{"formula": "Pt4InSn7", "sg": "P-43m", "xc": "r2SCAN meta-GGA", "direction-averaged CLTE at 300 K [ppm/°C]": 11.84, "Grüneisen coefficient at a temperature of 300 K": 2.098, "constant-pressure heat capacity (Cp) at 300 K [J/(mol K)]": 300.2, "absolute entropy at 298.15 K [J/(mol K)]": 506.6}
{"formula": "Al3BP4", "sg": "Cm", "xc": "PET-OMAD-S (machine-learned potential)", "direction-averaged CLTE at 300 K [ppm/°C]": 2.316, "Grüneisen coefficient at a temperature of 300 K": 0.354, "constant-pressure heat capacity (Cp) at 300 K [J/(mol K)]": 158.96, "absolute entropy at 298.15 K [J/(mol K)]": 158.24}